DFT results

r2SCAN+rVV10 run on C10H12N4O (P2/c) finished: ratio of bulk modulus to shear modulus = 1.97, longitudinal wave velocity = 3.97 km s⁻¹, shear wave velocity = 2.18 km s⁻¹, mean sound speed = 2.43 km s⁻¹, Debye temperature θ_D = 348 K, minimum phonon thermal conductivity = 1.1 W/(m K)
hybrid DFT (HSE06) run on NiMg (P4/mmm) (remark: without LO-TO splitting) finished: highest optical phonon frequency at Γ = 280 cm⁻¹
DFT (r2SCAN) run on AlCuY2 (Fm-3m) finished: wavelength at the reflectance minimum = 390 nm, R_min at the reflectivity dip = 41 %
r2SCAN+DMFT at 600 K with a fixed double counting run on AcCrGe3 (P63/mmc), double counting: fixed, bands: r2scan, kelvin: 600 finished: magnetic-ion share of the DMFT DOS at the gap edge where that share is smaller (0 if gapless or if a wide band sets the gap) = 0.00 %
DFT (r2SCAN) run on B2SeS2 (I41md) (remark: signs depend on the cell's orientation) finished: Pockels coefficient r13 = -0.52 pm/V, Pockels coefficient r51 = -0.44 pm/V, Pockels coefficient r33 = -0.30 pm/V
DFT (r2SCAN) run on Zn4LaBa (P6/mmm) finished: interband imaginary permittivity ε″ at 3 eV = 7.7, interband imaginary permittivity ε″ at 5 eV = 5.3
DFT (r2SCAN) run on Mo4W2Nb (C2/m), at 12 gigapascals finished: d_max from Mo to its first coordination shell = 2.753 Å, relative volume variation = -3.995 %
DFT (r2SCAN) run on Ni2TaB2 (I4/mmm) finished: interband imaginary permittivity ε″ at 3 eV = 10, interband imaginary permittivity ε″ at 5 eV = 11
r2SCAN with HSE06 band edges run on YLa3O6 (Ia-3), substitutional chlorine impurity at the oxygen site (Cl_O), at the allowed chemical potentials that minimize its formation energy (remark: further charges may be stable) finished: charge-state +1 formation energy (E_F at the VB maximum) = -2.39 eV
DFT (r2SCAN) run on Ca2RuO4 (Pbca) finished: magnetic moment per atom = 0.00 μ_B/atom
r2SCAN+rVV10 run on amorphous As24S76 (remark: a learned potential made the glass; its conductivities tend to be high) finished: Cahill-Pohl minimum thermal conductivity at room temperature = 0.32 W/(m K), Cahill minimum lattice thermal conductivity κ_min at high temperature = 0.33 W/(m K), longitudinal acoustic velocity = 2.53 km s⁻¹, transverse speed of sound = 1.35 km s⁻¹
DFT (r2SCAN) run on Sr2NiGa3 (Pmm2) finished: average net Bader charge per Sr atom = 1.37 e, average net Bader charge per Ni atom = -0.79 e, average net Bader charge per Ga atom = -0.65 e
DFT (r2SCAN) run on Sr2Au (Cmc21) finished: unscreened Drude plasma energy = 2.97 eV, minimum Drude plasma frequency over polarization directions = 2.67 eV, lowest plasmon frequency = 3.68 eV, extent of the optically clear region above the plasmon energy = 0.00 eV, plasmonic figure of merit −ε′/ε″ at 633 nm = 0.99, absorptance averaged over the solar spectrum in the opaque limit = 37 %
DFT (r2SCAN) run on Cr4W3V2 (P-3m1) finished: bulk resistivity times mean free path along the axis where the product is largest = 18.9 ×10⁻¹⁶ Ω m²
hybrid DFT (HSE06) run on TiCuAgTe3(20-1) (C2/m), top layer Te, then Te and TiTe, from the bulk band edges finished: surface ionization potential = 5.08 eV
r2SCAN+U+rVV10 run on CsV(C2O4)2·6H2O (C2/m) finished: spin splitting between the valence band edges = 1.03 eV, absolute difference between majority- and minority-spin CBM energies = 0.85 eV
DFT (r2SCAN) run on OsBaF6 (R-3) finished: ΔH_f = -2.83 eV atom⁻¹
r2SCAN+U+rVV10 run on CsCrBr3 (C2/c) finished: rigidity modulus = 8.1 GPa, Young's modulus (Y) = 21.0 GPa, Poisson ratio = 0.30, mass per unit volume = 4.47 g cm⁻³, inverse volume compressibility = 17.6 GPa, universal anisotropy index (5G_V/G_R + K_V/K_R − 6) = 2.1
DFT (r2SCAN) run on Pd7Ca3As4 (C2/m) finished: lightness in the CIE L*a*b* color space = 73, CIELAB a* (+ red, − green) = -1, b* = 3, chroma C* = 3
DFT (r2SCAN) run on V6CoPd (Pm-3) finished: average net Bader charge per V atom = 0.57 e, average net Bader charge per Co atom = -1.50 e, average net Bader charge per Pd atom = -1.90 e
DFT-PBEsol run on iron monostannide (FeSn) (C2/m), ferromagnetic finished: magnetic moment per atom = 0.85 μ_B/atom
DFT (r2SCAN) run on PdPt (Pmmn) finished: plasma frequency = 6.51 eV, root mean square (RMS) electron velocity on the Fermi surface = 4.20 ×10⁵ m/s, interconnect figure of merit ρλ = 6.11 ×10⁻¹⁶ Ω m², plasma frequency along the direction where it is lowest = 6.31 eV, plasma frequency along the direction where it is highest = 6.71 eV, best-axis ρλ = 5.70 ×10⁻¹⁶ Ω m²
r2SCAN+rVV10 run on CaSr2Ba3Te6 (C2/m), for T = 300 K finished: force from third-order IFCs as % of that from second-order IFCs at classical thermal displacements = 20, percent 4-phonon contribution to τ⁻¹ of heat-carrying phonons = 11, percentage of lattice thermal conductivity from wave-like tunnelling = 5
r2SCAN+rVV10 run on SrCa4Te5 (I4/mmm), at 300 K finished: wavenumber below which modes carry 50% of the heat in a polycrystal with 100 nm grains = 66 cm⁻¹, wavenumber below which modes carry 90% of the heat in a polycrystal with 100 nm grains = 103 cm⁻¹